Within r2SCAN+U, Mg6MnVO8 (P4/mmm, no. 123) (at T = 300 K) is found to have a frequency below which phonons contribute 50% of κL of 97 cm-1 and a frequency below which phonons contribute 90% of κL of 296 cm-1. Within r2SCAN shifted to the HSE06 gap, Li6BeZrF12 (I4_1/amd, no. 141) is found to have an E_onset (direct absorption, α = 1/μm) of 8.78 eV, a calculated absorption threshold measured from the band-gap energy of 0.04 eV, an E_onset (direct absorption, α = 10/μm) of 9.08 eV, a direct optical absorption coefficient α at λ = 589 nm of 0.00 per μm and a maximum theoretical PV efficiency for a 0.5-micrometer-thick absorber (direct absorption only) of 0.0 %. Within DFT-r2SCAN, a neutral B vacancy in Sc3Rh5B2 (P4/mbm) (B-rich) is found to have an energy of formation of 1.67 eV. C8H12O2 (P2_1, no. 4) was studied in r2SCAN+rVV10, where its energy above the convex hull equals 155 meV atom⁻¹, its crystal binding energy relative to isolated atoms equals 4.59 eV per atom and its crystallographic density Dx equals 1.32 g/cm^3.